crystal; space group; case; method; energy of the first O K-edge peak below the conduction band minimum (BSE) [eV]; O K-edge XLD [Mb]
orthorhombic BrHO; P2_12_12_1; element: O; BSE on r²SCAN; 1.7; 8.661